Computed values

Y2BiO2 in I4/mmm, no. 139 by r²SCAN → magnetic moment 0.00 μB/formula unit
AgCd2AlO4 in I-42m, no. 121 by r²SCAN → magnetic moment 0.00 μB/formula unit
SbOF in R3, no. 146 by PBE+D3 → magnetic moment 0.00 μB/formula unit
Rb3BiSe3 in P213, no. 198 by r²SCANh → magnetic moment 0.00 μB/formula unit